DFT results

Mo2BC [Cmcm]
functional: vdW-DF3-opt2
E_f: -0.3 eV per atom

monoclinic In2HgCu2Se5 [Cm, #8]
functional: DFT-PBEsol
E_f: -0.4 eV per atom

monoclinic Al2Te2S [Cc, #9]
functional: r2SCAN+rVV10
E_f: -0.7 eV per atom

tetragonal InPtMg [I4mm, #107]
functional: DFT-PBEsol
E_f: -0.5 eV per atom

monoclinic Sn3Se2I2 [C2/m, #12]
functional: DFT-r2SCAN
remark: doubtful: it includes the strain energy of another functional's geometry
E_f: -0.5 eV per atom

tetragonal AlCd2O4 [I4/mmm, #139]
functional: r2SCAN-L
remark: doubtful: it includes the strain energy of another functional's geometry
E_f: -1.7 eV per atom

orthorhombic Mo2Sn2CGe3 [Pmm2, #25]
functional: DFT-PBEsol
E_f: 0.6 eV per atom

Rb2MgGeCl6 [Fm-3m]
functional: r2SCAN+rVV10
E_f: -1.9 eV per atom

rhombohedral SnSc2P [R-3m, #166]
functional: DFT-r2SCAN
E_f: -1.2 eV per atom

tetragonal Cu3Tl4F10 [I4/mmm, #139]
functional: DFT-r2SCAN
E_f: -1.9 eV per atom

Hf2InGa [P4/mmm]
functional: DFT-r2SCAN
E_f: -0.4 eV per atom

rhombohedral In4YNaS8 [R3m, #160]
functional: DFT-r2SCAN
E_f: -1.1 eV per atom

cubic SnPb3Dy12B4 [Im-3m, #229]
functional: DFT-r2SCAN
E_f: -0.6 eV per atom

BaSrCo4O8 [P-31m]
functional: BEEF-vdW
remark: not the ground state; doubtful: it includes the strain energy of another functional's geometry
E_f: -1.5 eV per atom

cubic Fe4PrP12 [Im-3, #204]
functional: rev-vdW-DF2
E_f: -0.7 eV per atom

tetragonal AcLiPH [P4/nmm, #129]
functional: DFT-PBEsol
E_f: -1.0 eV per atom